Within r2SCAN+rVV10, rubidium sodium calcium bromide (Rb₃Na₃CaBr₈) (space group R3̄m) is found to have a Rb-site V_zz of -4.14 ×10²¹ V/m², a Rb quadrupolar asymmetry parameter η_Q of 0.32, a magnitude of e²qQ/h at the Rb site of 13.4 MHz, a highest zero-field quadrupole resonance frequency of the Rb nuclei of 6.79 MHz, a Na-site V_zz of 0.179 ×10²¹ V/m² and a Na quadrupolar asymmetry parameter η_Q of 0.20.
silver tin selenide (AgSn₂Se₄) (space group I4̄) was studied in r2SCAN+rVV10, where its Ag-site V_zz equals 0.76 ×10²¹ V/m², its Ag quadrupolar asymmetry parameter η_Q equals 0.00, its Se-site V_zz equals -23.8 ×10²¹ V/m² and its Se quadrupolar asymmetry parameter η_Q equals 0.66.
Within r2SCAN, magnesium palladium antimonide (MgPd₉Sb₂) (space group P4/mmm) is found to have a Mg-site V_zz of 0.30 ×10²¹ V/m², a Mg quadrupolar asymmetry parameter η_Q of 0.00, a magnitude of e²qQ/h at the Mg site of 1.43 MHz, a highest zero-field quadrupole resonance frequency of the Mg nuclei of 0.430 MHz, a Sb-site V_zz of 0.50 ×10²¹ V/m² and a Sb quadrupolar asymmetry parameter η_Q of 0.00.
Ta2FeAl3 (space group P63/mmc) was studied in r2SCAN, where its Al-site V_zz equals -1.20 ×10²¹ V/m², its Al quadrupolar asymmetry parameter η_Q equals 0.13, its magnitude of e²qQ/h at the Al site equals 4.24 MHz and its highest zero-field quadrupole resonance frequency of the Al nuclei equals 1.27 MHz.